Computed values

1. GaAl2Pt3Zr3 in Amm2: r²SCAN (remark: doubtful: it relaxed to a cell whose proportions differ from the given one's by over 8%) unit cell volume 318.5 Å³, number of formula units Z 2
2. CoPt2Cu3 in Pmmm: PET-OMat-S (machine-learned potential) unit cell volume 78.41 Å³, number of formula units Z 1